First-principles data

Formula, Symmetry, Functional, Calculated bandgap energy [eV], experiment
FeCo4Pd, P2/m, DFT (LDA), 0.00, -
ordered Ga0.2Al0.8Sb, Imm2, DFT-HSE06, 1.58, "Ga0.2Al0.8Sb (alloy, F-43m): band gap 1.49 eV (300 K, cast ingot, p-type 8.6e17 to 2.8e18 cm-3, optical)"
C6Cs2KMnN6, P21/c, DFT-HSE06, 2.66, -
ordered In0.25Ga0.75P, Pm, DFT-PBEsol, 0.98, -